Calculations on amorphous Ge–Sb–Te (6 at.% Ge, 37 at.% Sb and 57 at.% Te) with r²SCAN+rVV10 (remark: a learned potential made the glass) yield a vibrational entropy at 300 K of 6.04 k_B per atom and a vibrational zero-point energy of 17.2 meV/atom. With r²SCAN+rVV10, we obtain for amorphous Si52Ge34Al14 oxide (remark: a learned potential made the glass) a vibrational entropy at 300 K of 1.91 k_B per atom and a vibrational zero-point energy of 94.1 meV/atom. Calculations on amorphous germanium silicon oxide (Ge₀.₈₇Si₀.₁₃O₂) with r²SCAN+rVV10 (remark: a learned potential made the glass) yield a vibrational entropy at 300 K of 2.27 k_B per atom and a vibrational zero-point energy of 82.5 meV/atom. Calculations on amorphous InMgOx (In:Mg = 70:30) with r²SCAN+rVV10 (remark: a learned potential made the glass) yield a vibrational entropy at 300 K of 2.51 k_B per atom and a vibrational zero-point energy of 62.4 meV/atom. Calculations on amorphous Si-Y-Ca-O-N (cation ratio Si:Y:Ca = 77:18:5, N/(N+O) = 0.43) with r²SCAN+rVV10 (remark: a learned potential made the glass) yield a vibrational entropy at 300 K of 1.68 k_B per atom and a vibrational zero-point energy of 98.1 meV/atom. Calculations on amorphous Si77C15H8 at 2.190 g/cm³ with r²SCAN+rVV10 (remark: a learned potential made the glass) yield a vibrational entropy at 300 K of 2.06 k_B per atom and a vibrational zero-point energy of 80.4 meV/atom. Calculations on amorphous B64N29H7 at 3.092 g/cm³ with r²SCAN+rVV10 (remark: a learned potential made the glass; the glass is under strong stress) yield a vibrational entropy at 300 K of 0.571 k_B per atom and a vibrational zero-point energy of 158 meV/atom. With r²SCAN+rVV10, we obtain for amorphous Al44Si26B18Mg12 oxynitride with 8% N (remark: a learned potential made the glass) a vibrational entropy at 300 K of 1.62 k_B per atom and a vibrational zero-point energy of 101 meV/atom. Calculations on amorphous As–Sb–Te–Se (35 at.% As, 31 at.% Sb, 13 at.% Te and 21 at.% Se) with r²SCAN+rVV10 (remark: a learned potential made the glass) yield a vibrational entropy at 300 K of 5.32 k_B per atom and a vibrational zero-point energy of 22.5 meV/atom. Calculations on amorphous In–Ge–Se (20 at.% In, 37 at.% Ge and 43 at.% Se) with r²SCAN+rVV10 (remark: a learned potential made the glass) yield a vibrational entropy at 300 K of 4.98 k_B per atom and a vibrational zero-point energy of 25.0 meV/atom. With r²SCAN+rVV10, we obtain for amorphous Si19In14As7Se60 (remark: a learned potential made the glass) a vibrational entropy at 300 K of 4.55 k_B per atom and a vibrational zero-point energy of 33.1 meV/atom. With r²SCAN+rVV10, we obtain for amorphous Ge16Te50S34 (remark: a learned potential made the glass; the alloy has partly unmixed) a vibrational entropy at 300 K of 5.00 k_B per atom and a vibrational zero-point energy of 29.1 meV/atom.